Calculations on BaBiSnF7 (space group P212121) with DFT-r2SCAN yield a total spin moment per formula unit of 0.00 μB.
Calculations on Ti2CoAl3 (space group Pmm2) with DFT-r2SCAN yield a net moment per formula unit of 1.25 μB.
With DFT-r2SCAN, we obtain for LuZnSi (space group P-6m2) a M_tot per f.u. of 0.00 μ_B.
With HSE06+D3(BJ), we obtain for NbVI6 (space group P-31m) (remark: other calculations of this phase find no net moment) a magnetic moment of 2.0 μB/formula unit.
With DFT-HSE06, we obtain for Cs2PuO2F4 (space group C2/m) a M_tot per f.u. of 2.00 μ_B.
Calculations on RbCdScTe3 (space group Cmcm) with DFT-r2SCAN yield a magnetic moment of 0.00 μB/formula unit.
With DFT-r2SCAN, we obtain for InAl2P3 (space group Cc) a net magnetisation of 0.00 μB per formula unit.
With DFT-r2SCAN, we obtain for CaLa2CeN4 (space group C2/m) a magnetic moment of 0.00 μB/formula unit.
With r²SCAN+rVV10, we obtain for HgGaTeI3 (space group P1) a magnetic moment of 0.00 μB/formula unit.
With r²SCAN+rVV10, we obtain for LaIr2Al2B (space group P4/mmm) a magnetic moment of 0.00 μB per formula unit.
With DFT (LDA), we obtain for BaSrNiWO6 (space group F-43m) (remark: other calculations of this phase find no net moment) a net magnetic moment of 2.0 μB per formula unit.
Calculations on AcGaO3 (space group R-3c) with DFT-r2SCAN yield a magnetic moment of 0.00 μB/formula unit.
With DFT-r2SCAN, we obtain for LaBiPuO2 (space group I4mm) a magnetic moment of 0.00 μB/formula unit.
Calculations on orthorhombic magnesium germanium nitride (space group Pna21) with DFT-r2SCAN yield a net moment per formula unit of 0.00 μB.
With DFT-r2SCAN, we obtain for TlNbWO6 (space group Ima2) a magnetic moment of 0.00 μB/formula unit.
Calculations on Rb2HfTe2F (space group P-3m1) with r²SCAN+rVV10 (remark: the magnetic order is undecided) yield a net magnetic moment of 0.17 μB per formula unit.
Calculations on Cs2AgCuTeS (space group P2/m) with HSE06+D3 yield a total spin moment of 0.00 μB per formula unit.
Calculations on HfTiNb4Mn2P4 (space group Pm) with DFT-PBE (remark: another spin order may be lower) yield a M_tot per f.u. of 4.08 μ_B.
With DFT-PBEsol, we obtain for Ti4Si2N7 (space group P-3m1) a total magnetic moment of 0.00 μB/formula unit.
With HSEsol, we obtain for MnFe2PdCo2 (space group P4mm) (remark: another spin order may be lower) a magnetic moment of 14.86 μB/formula unit.
Calculations on LaMgAl (space group P-62m) with DFT-r2SCAN yield a net moment of 0.00 μB/formula unit.
Calculations on K3PdO3 (space group P-1) with DFT-r2SCAN yield a magnetic moment per formula unit of 0.00 μB.
Calculations on CsSn2F5 (space group Fmm2) with r²SCAN+rVV10 yield a magnetic moment per formula unit of 0.00 μB.
Calculations on CrMo2Pd6Zn3 (space group Cmmm) with DFT-r2SCAN (remark: not the ground state) yield a net magnetic moment of 3.71 μB per formula unit.
Calculations on La4Hf3O12 (space group R-3) with DFT-r2SCAN yield a total magnetic moment of 0.00 μB/formula unit.
With DFT-PBEsol, we obtain for Fe2MnNiB4 (space group Pm) (remark: another spin order may be lower) a magnetic moment of 3.17 μB/formula unit.
Calculations on AgBiF9 (space group P1) with DFT-r2SCAN yield a total magnetic moment of 0.00 μB per formula unit.
With DFT-r2SCAN, we obtain for Th2Tc2CoNiSi4 (space group Ibam) a total magnetic moment of 0.00 μB per formula unit.
Calculations on half-Heusler LiMgAs with r²SCAN+rVV10 yield a M_tot per f.u. of 0.00 μ_B.
Calculations on RbMn4O8 (space group C2/m) with DFT-r2SCAN (remark: the magnetic order is undecided) yield a total magnetic moment of 5.00 μB/formula unit.
Calculations on Li2ReBr2Cl4 (space group P-1) with PBEsol+SOC (remark: not the ground state) yield a net magnetic moment of 2.9 μB per formula unit.
With DFT-PBE, we obtain for Mg2PtSn (space group F-43m) a total spin moment of 0.00 μB per formula unit.